{"formula": "monoclinic NbS2BrCl", "sg": "Cm, No. 8", "xc": "r2SCAN+D4", "lightest principal electron mass [m₀]": 0.57, "maximum directional electron effective mass [m₀]": 18.3, "conduction-band density of states effective mass [m₀]": 2.65, "interband spacing to the next-higher band at the electron band edge [eV]": 0.42, "minimum energy separation to the next conduction band for states near the CBM [eV]": 0.28, "smallest principal effective mass of holes [m₀]": 0.52}
{"formula": "Li2BaAs2", "sg": "I4/mmm", "xc": "r2SCAN+rVV10", "lightest principal electron mass [m₀]": 0.22, "maximum directional electron effective mass [m₀]": 0.78, "conduction-band density of states effective mass [m₀]": 0.77, "interband spacing to the next-higher band at the electron band edge [eV]": 4.60, "minimum energy separation to the next conduction band for states near the CBM [eV]": 4.04, "energy separation between the CBM and the opposite-spin conduction band edge [eV]": 0.00}